Computed values

Ag2Ba2Na in P4/mbm / DFT (r2SCAN) / field gradient Vzz (Na) 0.36 ×10²¹ V/m² / field gradient's asymmetry (Na) 0.00 / quadrupole coupling size (Na) 0.902 MHz / highest NQR line (Na) 0.451 MHz / field gradient Vzz (Ba) 4.25 ×10²¹ V/m² / field gradient's asymmetry (Ba) 0.06
C10H8ClNO2S in P-1 / SevenNet-0+D3(BJ) (machine-learned potential) / volume 11.4 Å³/atom